| compound | space group | system | method | result |
|---|---|---|---|---|
| triclinic La12SnGe4S28 | P1, No. 1 | - | r2SCAN | modulus of rigidity 30.0 GPa; elastic modulus (E) 77.5 GPa; transverse contraction ratio 0.29; D_calc 4.49 g/cm3; incompressibility K 61.7 GPa; universal anisotropy index (5G_V/GR + KV/KR − 6) 0.15 |
| trigonal Ba3CdTa2O9 | P-3m1, No. 164 | electrons as charge carriers | HSE06 with spin–orbit coupling | Seebeck coefficient at 600 K and a carrier concentration of 1e+18 cm⁻³ -650 uV/K; Seebeck coefficient at 600 K and a carrier concentration of 1e+19 cm⁻³ -453 uV/K; Seebeck coefficient at 600 K and a carrier concentration of 1e+20 cm⁻³ -268 uV/K; Seebeck coefficient at 600 K and a carrier concentration of 1e+21 cm⁻³ -139 uV/K |